Calculated properties

barium gadolinium protactinium oxide (Ba₂GdPaO₆) (No. 225)
functional: DFT (r2SCAN)
remark: the magnetic order is undecided
total magnetic moment per formula unit: 7.0 μB

BeCO3 (R-3c)
functional: DFT (r2SCAN)
total magnetic moment per formula unit: 0.00 μB

terbium gallium oxide (Tb₃Ga₅O₁₂) (No. 230)
functional: DFT (r2SCAN)
remark: another spin order may be lower
total magnetic moment per formula unit: 18.0 μB

Ba₃O₂Te (No. 139)
functional: DFT (r2SCAN)
total magnetic moment per formula unit: 0.00 μB

barium magnesium antimonide (BaMg₂Sb₂) (No. 164)
functional: r²SCAN+rVV10
total magnetic moment per formula unit: 0.00 μB

NbWNi₁₄ intermetallic (No. 123)
functional: DFT (r2SCAN)
total magnetic moment per formula unit: 3.86 μB

NbRu₂Zn intermetallic (No. 225)
functional: DFT-PBEsol
total magnetic moment per formula unit: 0.00 μB

Cd₂Te₃I₂Br₂ (No. 164)
functional: r²SCAN+rVV10
total magnetic moment per formula unit: 0.00 μB

vanadium nickel tin silicide (V₄Ni₄SnSi₃) (No. 215)
functional: DFT (r2SCAN)
remark: doubtful; another spin order may be lower
total magnetic moment per formula unit: 4.00 μB

potassium thorium fluoride (K₂ThF₆) (No. 189)
functional: DFT (r2SCAN)
total magnetic moment per formula unit: 0.00 μB

magnesium indium fluoride (MgInF₃) (No. 221)
functional: r²SCAN+rVV10
total magnetic moment per formula unit: 0.00 μB

GdCsSeS (No. 10)
functional: LDA+U+SOC
remark: another spin order may be lower
total magnetic moment per formula unit: 6.95 μB

Na4TeO5 (P-1)
functional: DFT (r2SCAN)
total magnetic moment per formula unit: 0.00 μB

indium iodide (InI) (No. 71)
functional: r²SCAN+rVV10
total magnetic moment per formula unit: 0.00 μB

Lu₄NaO₄I₅ (No. 6)
functional: DFT-PBE
total magnetic moment per formula unit: 0.00 μB

niobium telluride (Nb₅Te₄) (No. 87)
functional: r²SCAN+rVV10
total magnetic moment per formula unit: 0.00 μB